First-principles data

B2MgO5Sr in P21/c, (100) surface plane, O-terminated, with O and MgB beneath | r2SCAN meta-GGA | filled surface states above valence top: 0.15 eV | empty surface states below conduction bottom: 0.47 eV | tensile surface stress averaged over directions: 1.3 N/m